monoclinic InO₆Sr₂W (P2₁/c) by r2SCAN+U => vibrational entropy (50 K) 18 J/(mol K), vibrational entropy (100 K) 66 J/(mol K), vibrational entropy (200 K) 160 J/(mol K), vibrational entropy (298 K) 235 J/(mol K), vibrational entropy (600 K) 391 J/(mol K), vibrational entropy (1000 K) 513 J/(mol K)